| Crystal | Space group | Case | Method | Result |
|---|---|---|---|---|
| YAuZnIn | F-43m | - | r²SCAN | unscreened Drude plasma frequency ħω_p 6.18 eV; lowest plasmon frequency 12.56 eV; interband transition threshold 0.38 eV; Q_LSP (−ε′/ε″) at 633 nm 0.77; fraction of incident sunlight absorbed by an opaque specimen 34 %; T_vis of a 10 nm film 23 % |
| I-4 zinc aluminum telluride (100) on F-43m zinc sulfide (100) | - | - | r2SCAN+rVV10 with HSE06 band edges | VBO (ZnAl2Te4 relative to ZnS) 1.33 eV; CBO (ZnAl2Te4 relative to ZnS) 0.118 eV |
| BiFeO4 | Pmc21 | - | r2SCAN+U | surface oxygen vacancy formation energy 0.78 eV |
| aluminium tantalate | I41/a | at a temperature of 600 K | r²SCAN | lattice thermal conductivity 4.7 W/(m·K); lattice thermal conductivity without isotope scattering 4.7 W/(m·K); lattice thermal conductivity at a grain size of 100 nm 3.9 W/(m·K); lattice contribution to the thermal diffusivity 1.2 mm²/s; C_V per unit volume 3.86 MJ/(m³ K); anharmonic phonon linewidth as a percentage of phonon frequency (weighted by heat capacity) 3.7 |